Computed values

Compound & Symmetry & Functional & Density [g/cm³] & Mean distance to the nearest neighbour [Å] & Lattice constant a [Å] & Lattice constant c [Å] \\
\hline
WMo2SiN2 & P4mm & r²SCAN & 10.13 & 2.212 & 2.888 & 8.486 \\